Simulation summary

trigonal NiCo$_2$Te$_6$ (P-31m), 2D slab, 2L by PBEsol+DMFT -> γ$_{el}$ 9.252 mJ/(mol K²)
rhombohedral SnZrVSe$_6$ (R3) by PBEsol+DMFT -> γ$_{el}$ 12.591 mJ/(mol K²)
Mo3PtGeSi3 (P4mm) by PBEsol+DMFT -> γ$_{el}$ 12.784 mJ/(mol K²)
trigonal Ni$_2$LuMgP$_2$ (P-3m1), fixed MgLaNi$_2$P$_2$ cell by PBEsol+DMFT -> γ$_{el}$ 12.606 mJ/(mol K²)
Pt2Mo-type Ni$_2$Mo (Immm) by PBEsol+DMFT -> γ$_{el}$ 6.159 mJ/(mol K²)
trigonal VHf$_2$Se$_4$Te$_2$ (P3m1) by PBEsol+DMFT -> γ$_{el}$ 20.619 mJ/(mol K²)
Cu3Au-type Pt$_3$V, uniaxially strained by +1.5% along [001] by PBEsol+DMFT -> γ$_{el}$ 44.20 mJ/(mol K²)
tetragonal Nb$_2$VCN$_2$ (I4/mmm), fixed TiNb$_2$CN$_2$ cell by PBEsol+DMFT -> γ$_{el}$ 9.876 mJ/(mol K²)
Tl2CuCl2Br2 (I4/mmm), +1% biaxial strain in the (110) plane by PBEsol+DMFT -> γ$_{el}$ 16.310 mJ/(mol K²)
Fe7GaAl4 (P-3m1) by PBEsol+DMFT -> γ$_{el}$ 80.56 mJ/(mol K²)
monoclinic Mo$_2$Ba$_4$SO$_7$ (C2/m) by PBEsol+DMFT -> γ$_{el}$ 39.21 mJ/(mol K²)
MoWGe$_4$, (110)-oriented film, around 9 Å in thickness by PBEsol+DMFT -> γ$_{el}$ 8.274 mJ/(mol K²)
cubic Rh$_2$Zr (Fd-3m) by PBEsol+DMFT -> γ$_{el}$ 8.511 mJ/(mol K²)
orthorhombic PbSnFe (Ima2) by PBEsol+DMFT -> γ$_{el}$ 66.18 mJ/(mol K²)
WMo (P21/m) by PBEsol+DMFT -> γ$_{el}$ 2.512 mJ/(mol K²)
orthorhombic Cu$_3$Mo (Pmmn) by PBEsol+DMFT -> γ$_{el}$ 12.448 mJ/(mol K²)